DFT results

| Compound | Space group | System | Theory | Result | experiment |
|---|---|---|---|---|---|
| RhTe2 | Pnnm | - | PBEsol, quasi-harmonic to first order, at constant pressure | heat capacity at constant pressure at 300 K by PBEsol 74.1 J/(mol K) | - |
| cubic Ni₂BeSi | Fm3̄m | element: Ni | r2SCAN, harmonic, at constant volume | harmonic heat capacity at 298 K by r2SCAN 84.8 J/(mol K) | - |
| hexagonal KZnAs | P6₃/mmc | - | DFT-PBEsol | entropy at 298.15 K 118.11 J/(mol K) | - |
| cubic Zn₄Te₃O | P4̄3m | - | DFT-PBEsol | mean linear thermal expansion coefficient at 300 K 7.754 10⁻⁶/K; mean Grüneisen parameter at 300 K 0.857; heat capacity at constant pressure at 300 K 190.40 J/(mol K); entropy at 298.15 K 311.28 J/(mol K) | - |
| tetragonal scandium oxychloride (ScOCl) | P4/nmm | - | r2SCAN+rVV10, harmonic | ratio of the lowest phonon gap's upper edge to its lower (1 if there is no gap) by r2SCAN 1; zero-point energy by r2SCAN 56.1 meV per atom; vibrational entropy at 298 K by r2SCAN 71.1 J/(mol K) | - |
| monoclinic lithium tetrahydroberyllate (Li2BeH4) | Pc | - | a learned potential, harmonic, on a structure that the potential relaxed and DFT didn't | ratio of the lowest phonon gap's upper edge to its lower (1 if there is no gap) by a learned potential 1.07; zero-point energy by a learned potential 147.1 meV per atom; vibrational entropy at 298 K by a learned potential 72.1 J/(mol K) | - |
| cubic scandium nitride (ScN) | - | - | PET-OMAD-S (machine-learned potential) | mean linear thermal expansion coefficient at 300 K 7.911 10⁻⁶/K; mean Grüneisen parameter at 300 K 1.653; heat capacity at constant pressure at 300 K 37.76 J/(mol K); entropy at 298.15 K 29.42 J/(mol K) | linear thermal expansion coefficient = 8.1 10⁻⁶/K (Debye-Scherrer X-ray diffraction), heat capacity = 37 J/(mol K), standard entropy = 30 J/(mol K) |
| cubic Co₂BeSi | Fm3̄m | - | PBEsol, quasi-harmonic to first order, at constant pressure, with the electrons' part, if any | heat capacity at constant pressure at 300 K by PBEsol 83.6 J/(mol K) | - |
| trigonal SrAs₂O₆ | P3̄1m | - | DFT-PBEsol | lowest optical phonon at the zone centre (negative if imaginary) 127.4 cm⁻¹; mean linear thermal expansion coefficient at 300 K 6.087 10⁻⁶/K; mean Grüneisen parameter at 300 K 0.869; heat capacity at constant pressure at 300 K 161.10 J/(mol K); entropy at 298.15 K 155.25 J/(mol K) | - |
| cubic Ba₂HfTiO₆ | Fm3̄m | - | r2SCAN, harmonic, at constant volume | harmonic heat capacity at 298 K by r2SCAN 205 J/(mol K) | - |
| NdP | Fm-3m | - | PBEsol, quasi-harmonic to first order, at constant pressure | heat capacity at constant pressure at 300 K by PBEsol 47.2 J/(mol K) | - |
| orthorhombic K₃Be₂N₅ | Aea2 | - | a learned potential, harmonic, at constant volume, on a structure that the potential relaxed and DFT didn't | harmonic heat capacity at 298 K by a learned potential 176 J/(mol K) | - |